DFT results

AgPtAs (space group F-43m); PBEsol; volume 18.8 Å³ per atom
CoV3Zr2 (space group Amm2); r2SCAN; formation energy -0.07 eV per atom